compound, symmetry, method, result
Al3W3Mo2, Cmm2, HSE06, unit cell volume 247.2 Å³; number of formula units Z 2; volume per atom 15.45 Å³
CrCu3As2, P-4m2, PBEsol, unit-cell volume 82.39 Å³; number of atoms in the cell 6; volume per atom 13.73 Å³
Ca2GaH2, I4/mmm, r²SCAN+rVV10, unit-cell volume (10 atoms) 177.8 Å³; volume per atom 17.78 Å³
TiAl, P-6m2, LDA, unit cell volume (2 atoms) 31.31 Å³
CH6LiN5O5, P21/c, r²SCAN+rVV10, unit cell volume 681.1 Å³; number of atoms in the cell 72
monoclinic CoSb2, P21/c, r2SCAN, unit cell volume 240.5 Å³; number of formula units Z 4
ZrTi5N6, P-3m1, GFN1-xTB (tight binding), conventional cell volume (12 atoms) 111.3 Å³; volume per atom 9.276 Å³
HfTaGe4, C2/m, PET-OMat-S (machine-learned potential), unit cell volume 208.7 Å³; number of atoms in the cell 12
Na2CdSiO4, C2221, PBEsol, unit cell volume 455.6 Å³; number of formula units Z 4; volume per atom 14.24 Å³
In2Ga2STe3, P3m1, LDA, cell volume 235.1 Å³; number of formula units Z 1
ScCr2C2, Fddd, r2SCAN, volume of the conventional unit cell (40 atoms) 445.2 Å³; volume per atom 11.13 Å³
InP, -, r2SCAN, unit cell volume 205.9 Å³; number of atoms in the cell 8; volume per atom 25.74 Å³